[r2SCAN+D3(BJ)] BaCu₂Al (R-3m, No. 166), +0.75% uniaxial strain along [0001]: electronic density of states near the Fermi level (within about 0.2 eV) = 0.475 states/eV per atom, Fermi velocity averaged over the Fermi surface = 6.094 10⁵ m/s
[r²SCAN] ZrTi₂Ru (Immm, No. 71): principal EFG component Vzz at the Zr site = -7.18 ×10²¹ V/m², electric field gradient asymmetry η at the zirconium nucleus = 0.49, modulus of the zirconium nuclear quadrupole coupling e²Qq/h = 30.5 MHz, highest-frequency Zr NQR line = 8.78 MHz, principal EFG component Vzz at the Ti site = 2.36 ×10²¹ V/m², electric field gradient asymmetry η at the titanium nucleus = 0.29
[r²SCAN] CaFe2O4-type strontium indate(0 0 1): surface EA (semi-local DFT) = 3.43 eV, surface ionization energy (IE) calculated with a semilocal XC functional = 6.02 eV
[GGA-PBEsol] ordered Hg₀.₇₅Mg₀.₂₅S (Amm2, No. 38) (remark: doubtful: the gap is so narrow that the bands may be crossed or inverted): theoretical lowest direct bandgap = 0.127 eV